First-principles data

r2SCAN predicts that Mg2Ni3Ga2 (R-3m) has a magnitude of the Ga quadrupole coupling constant of 33.2 MHz and a maximum gallium nuclear quadrupole resonance (NQR) frequency of 16.6 MHz.
r²SCAN+rVV10 predicts that Sr2In2Bi2P (C2/m) has a magnitude of the In quadrupole coupling constant of 85.5 MHz, a maximum indium nuclear quadrupole resonance (NQR) frequency of 14.2 MHz, an electric field gradient Vzz at Bi of -77.0 ×10²¹ V/m², an electric field gradient asymmetry η at the bismuth nucleus of 0.16, a magnitude of the Bi quadrupole coupling constant of 786 MHz and a maximum bismuth nuclear quadrupole resonance (NQR) frequency of 131 MHz.
r2SCAN predicts that Sr2MnRh2 (Immm) has a magnitude of the Mn quadrupole coupling constant of 66.2 MHz, a maximum manganese nuclear quadrupole resonance (NQR) frequency of 18.7 MHz, an electric field gradient Vzz at Rh of -8.97 ×10²¹ V/m² and an electric field gradient asymmetry η at the rhodium nucleus of 0.22.
r²SCAN+rVV10 gives C11H10Cl2N4OZn (Fdd2) a magnitude of the O quadrupole coupling constant of 8.20 MHz, a maximum oxygen nuclear quadrupole resonance (NQR) frequency of 2.35 MHz, an electric field gradient Vzz at Cl of 9.99 ×10²¹ V/m², an electric field gradient asymmetry η at the chlorine nucleus of 0.24, a magnitude of the Cl quadrupole coupling constant of 19.7 MHz and a maximum chlorine nuclear quadrupole resonance (NQR) frequency of 9.96 MHz.
r2SCAN predicts that CuNiGeS4 (Imma) has a magnitude of the Ni quadrupole coupling constant of 3.33 MHz, a maximum nickel nuclear quadrupole resonance (NQR) frequency of 1.85 MHz, an electric field gradient Vzz at Ge of -4.31 ×10²¹ V/m², an electric field gradient asymmetry η at the germanium nucleus of 0.17, a magnitude of the Ge quadrupole coupling constant of 20.4 MHz and a maximum germanium nuclear quadrupole resonance (NQR) frequency of 3.40 MHz.
r2SCAN gives LaHfSn3 (P63/mmc) a magnitude of the Hf quadrupole coupling constant of 1562 MHz, a maximum hafnium nuclear quadrupole resonance (NQR) frequency of 335 MHz, an electric field gradient Vzz at Sn of 6.82 ×10²¹ V/m² and an electric field gradient asymmetry η at the tin nucleus of 1.
r2SCAN predicts that MgPd6Ga (Cmmm) has a magnitude of the Ga quadrupole coupling constant of 21.0 MHz and a maximum gallium nuclear quadrupole resonance (NQR) frequency of 10.6 MHz.
r2SCAN gives Ti2NbCu2Zn5 (P4/mbm) a magnitude of the Nb quadrupole coupling constant of 21.0 MHz, a maximum niobium nuclear quadrupole resonance (NQR) frequency of 3.49 MHz, an electric field gradient Vzz at Cu of -3.61 ×10²¹ V/m², an electric field gradient asymmetry η at the copper nucleus of 0.83, a magnitude of the Cu quadrupole coupling constant of 19.2 MHz and a maximum copper nuclear quadrupole resonance (NQR) frequency of 10.7 MHz.
r2SCAN predicts that NbCoAs (Pnma) has a magnitude of the Co quadrupole coupling constant of 14.4 MHz, a maximum cobalt nuclear quadrupole resonance (NQR) frequency of 2.98 MHz, an electric field gradient Vzz at As of 3.76 ×10²¹ V/m², an electric field gradient asymmetry η at the arsenic nucleus of 0.12, a magnitude of the As quadrupole coupling constant of 28.3 MHz and a maximum arsenic nuclear quadrupole resonance (NQR) frequency of 14.2 MHz.
r2SCAN gives Sr2CuO2Br (R-3m) a magnitude of the Cu quadrupole coupling constant of 53.7 MHz, a maximum copper nuclear quadrupole resonance (NQR) frequency of 26.9 MHz, an electric field gradient Vzz at O of 5.55 ×10²¹ V/m², an electric field gradient asymmetry η at the oxygen nucleus of 0.00, a magnitude of the O quadrupole coupling constant of 3.43 MHz and a maximum oxygen nuclear quadrupole resonance (NQR) frequency of 1.03 MHz.
r2SCAN predicts that EuAu5Ga (I-4m2) has a magnitude of the Ga quadrupole coupling constant of 15.8 MHz and a maximum gallium nuclear quadrupole resonance (NQR) frequency of 7.92 MHz.
r2SCAN predicts that ordered Sr0.5Ca0.5Au (P4/mmm) has a magnitude of the Ca quadrupole coupling constant of 1.26 MHz and a maximum calcium nuclear quadrupole resonance (NQR) frequency of 0.270 MHz.